monoclinic Ca2V3O8 (space group C2/m, #12), at a temperature of 600 K by r2SCAN+U → frequency at which the normalised accumulated lattice thermal conductivity reaches 50% 74 1/cm, frequency at which the normalised accumulated lattice thermal conductivity reaches 90% 234 1/cm
CrP2Se6 (space group R3), at 300 K by r2SCAN+rVV10 → frequency at which the normalised accumulated lattice thermal conductivity reaches 50% 36 1/cm, frequency at which the normalised accumulated lattice thermal conductivity reaches 90% 92 1/cm
beta′-lithium nickel phosphate, at a temperature of 600 K by r2SCAN+U → frequency at which the normalised accumulated lattice thermal conductivity reaches 50% 101 1/cm, frequency at which the normalised accumulated lattice thermal conductivity reaches 90% 263 1/cm
rhombohedral ZnNiAl4O8 (space group R3m, #160), at a temperature of 300 K by r2SCAN+U → frequency at which the normalised accumulated lattice thermal conductivity reaches 50% 116 1/cm, frequency at which the normalised accumulated lattice thermal conductivity reaches 90% 419 1/cm
rhombohedral CuNi2IrO6 (space group R3, #146), at a temperature of 300 K by r2SCAN+U → frequency at which the normalised accumulated lattice thermal conductivity reaches 50% 69 1/cm, frequency at which the normalised accumulated lattice thermal conductivity reaches 90% 136 1/cm
tetragonal GeSiO4 (space group I-4, #82), at a temperature of 300 K by DFT (r2SCAN) → frequency at which the normalised accumulated lattice thermal conductivity reaches 50% 84 1/cm, frequency at which the normalised accumulated lattice thermal conductivity reaches 90% 183 1/cm
PbFCl-type strontium chlorofluoride, at a temperature of 600 K by DFT (r2SCAN) → frequency at which the normalised accumulated lattice thermal conductivity reaches 50% 74 1/cm, frequency at which the normalised accumulated lattice thermal conductivity reaches 90% 229 1/cm
magnesium scandium sulfide thiospinel, at a temperature of 300 K by DFT (r2SCAN) → frequency at which the normalised accumulated lattice thermal conductivity reaches 50% 56 1/cm, frequency at which the normalised accumulated lattice thermal conductivity reaches 90% 161 1/cm
cubic Sc3SbTe3 (space group I4132, #214), at a temperature of 300 K by r2SCAN+rVV10 → frequency at which the normalised accumulated lattice thermal conductivity reaches 50% 33 1/cm, frequency at which the normalised accumulated lattice thermal conductivity reaches 90% 118 1/cm
BaMgO2 (space group Cmcm), at 600 K by DFT (r2SCAN) → frequency at which the normalised accumulated lattice thermal conductivity reaches 50% 77 1/cm, frequency at which the normalised accumulated lattice thermal conductivity reaches 90% 396 1/cm
MgAl2TeO6 (space group C2/c), at 300 K by DFT (r2SCAN) → frequency at which the normalised accumulated lattice thermal conductivity reaches 50% 67 1/cm, frequency at which the normalised accumulated lattice thermal conductivity reaches 90% 212 1/cm
CsSi(P2O7)F (space group P21), at 300 K by DFT (r2SCAN) → frequency at which the normalised accumulated lattice thermal conductivity reaches 50% 95 1/cm, frequency at which the normalised accumulated lattice thermal conductivity reaches 90% 425 1/cm
monoclinic CuNb2O6 (space group P21/c), at 600 K by DFT (r2SCAN) → frequency at which the normalised accumulated lattice thermal conductivity reaches 50% 62 1/cm, frequency at which the normalised accumulated lattice thermal conductivity reaches 90% 267 1/cm
monoclinic HfSeS (space group P21/m, #11), at a temperature of 600 K by r2SCAN+rVV10 → frequency at which the normalised accumulated lattice thermal conductivity reaches 50% 41 1/cm, frequency at which the normalised accumulated lattice thermal conductivity reaches 90% 104 1/cm
orthorhombic nickel niobate (space group Pbcn, #60), at a temperature of 600 K by r2SCAN+U → frequency at which the normalised accumulated lattice thermal conductivity reaches 50% 70 1/cm, frequency at which the normalised accumulated lattice thermal conductivity reaches 90% 218 1/cm
tetragonal CaZnSi2N4 (space group I-4, #82), at a temperature of 300 K by DFT (r2SCAN) → frequency at which the normalised accumulated lattice thermal conductivity reaches 50% 75 1/cm, frequency at which the normalised accumulated lattice thermal conductivity reaches 90% 304 1/cm
MnV(PO4)2F2 (space group P-1), at 300 K by r2SCAN+U → frequency at which the normalised accumulated lattice thermal conductivity reaches 50% 74 1/cm, frequency at which the normalised accumulated lattice thermal conductivity reaches 90% 320 1/cm
orthorhombic NiMnO2(OH) (space group Cmc21, #36), at a temperature of 600 K by r2SCAN+U → frequency at which the normalised accumulated lattice thermal conductivity reaches 50% 108 1/cm, frequency at which the normalised accumulated lattice thermal conductivity reaches 90% 263 1/cm
triclinic FeGe(BO3)2 (space group P-1, #2), at a temperature of 300 K by r2SCAN+U → frequency at which the normalised accumulated lattice thermal conductivity reaches 50% 107 1/cm, frequency at which the normalised accumulated lattice thermal conductivity reaches 90% 251 1/cm
BaZn2As2 (space group Fddd), at 300 K by r2SCAN+rVV10 → frequency at which the normalised accumulated lattice thermal conductivity reaches 50% 34 1/cm, frequency at which the normalised accumulated lattice thermal conductivity reaches 90% 99 1/cm
tetragonal CaCoFeF6 (space group P42nm, #102), at a temperature of 300 K by r2SCAN+U → frequency at which the normalised accumulated lattice thermal conductivity reaches 50% 65 1/cm, frequency at which the normalised accumulated lattice thermal conductivity reaches 90% 212 1/cm
Zn3Ga2Se6 (space group R3), at 600 K by DFT (r2SCAN) → frequency at which the normalised accumulated lattice thermal conductivity reaches 50% 33 1/cm, frequency at which the normalised accumulated lattice thermal conductivity reaches 90% 59 1/cm